First-principles data

At the r2SCAN with HSE06's shift level, a-Si16.2B12.9Al7.7O63.2 (remark: a learned potential made the glass) shows a calculated optical band gap Eg from the Tauc plot of 7.239 eV and a real part of the refractive index at 633 nm of 1.479.